{"compound": "Y₂MoN₃", "space_group": "C2/m", "method": "PET-MAD, harmonic, on a structure that the potential relaxed and DFT didn't", "upper edge divided by lower edge of the lowest-frequency gap in the phonon spectrum computed with a machine-learning force field (1 without a gap)": 1.06, "ZPE (MLIP) [meV per atom]": 58.0, "vibrational entropy at 298 K from a machine-learning potential [J/(mol K)]": 129.0}
{"compound": "thenardite-type Cd₂SiO₄", "method": "r2SCAN", "Cv(50 K) [J/(mol K)]": 28.7, "Cv(100 K) [J/(mol K)]": 63.7, "Cv(200 K) [J/(mol K)]": 105.7, "Cv(298 K) [J/(mol K)]": 129.5, "Cv(600 K) [J/(mol K)]": 158.9, "Cv(1000 K) [J/(mol K)]": 168.0}
{"compound": "RbMoO(PO4)Cl", "space_group": "P4/nmm", "method": "r²SCAN+U", "entropy of lattice vibrations at 50 K [J/(mol K)]": 27.9, "entropy of lattice vibrations at 100 K [J/(mol K)]": 75.6, "entropy of lattice vibrations at 200 K [J/(mol K)]": 155.7, "entropy of lattice vibrations at 298 K [J/(mol K)]": 216.0, "entropy of lattice vibrations at 600 K [J/(mol K)]": 343.8, "entropy of lattice vibrations at 1000 K [J/(mol K)]": 450.9}
{"compound": "Sr3Ni2Zn4", "space_group": "C2/m", "method": "r2SCAN", "convex hull distance ΔE_hull [meV per atom]": 79, "cohesive energy per atom [eV atom⁻¹]": 2.43, "D(EF) [per eV per atom]": 0.54, "bare Sommerfeld coefficient [mJ/(mol K²)]": 11.43, "density [g/cm³]": 5.17}